* amorphous C73H14Si13 at 2.051 g/cm³: r2SCAN+rVV10 (remark: a learned potential made the glass) hydrostatic pressure 0.6 GPa
* a-BCN (atomic ratio B:C:N = 43:28:29, ρ = 3.231 g/cm³): r2SCAN+rVV10 (remark: a learned potential made the glass; the glass is under strong stress) hydrostatic pressure 20.3 GPa
* amorphous Si89C6N5 at 2.272 g/cm³: r2SCAN+rVV10 (remark: a learned potential made the glass) hydrostatic pressure -3.2 GPa
* a-SiN0.25 (ρ = 2.373 g/cm³): r2SCAN+rVV10 (remark: a learned potential made the glass) hydrostatic pressure -2.2 GPa
* amorphous Si67H25C8 at 2.216 g/cm³: r2SCAN+rVV10 (remark: a learned potential made the glass; the alloy has partly unmixed) hydrostatic pressure 2.7 GPa